Simulation summary

formula & symmetry & system & functional & result \\
\hline
Zr$_{2}$PuK$_{3}$Te$_{6}$ & C2/m & - & r2SCAN+rVV10 & NN Zr–Te separation 2.96 Å; NN Pu–Te separation 3.12 Å; NN K–Te separation 3.37 Å \\
Rh$_{3}$P$_{2}$ & P$\bar{4}$m2 & - & RPA@r2SCAN & enthalpy of formation -0.63 eV/atom \\
Al$_{3}$MoNb$_{12}$ & Pmmm & - & r²SCAN & shortest Nb–Nb distance 2.52 Å; NN Nb–Mo separation 2.88 Å; NN Nb–Al separation 2.89 Å \\
ZrHfS$_{2}$Te$_{2}$ & Cm & (100) biaxial strain, ε = +1% & rVV10 & frequency of the lowest Γ-point optical mode (negative values denote imaginary frequencies) 57.96 1/cm \\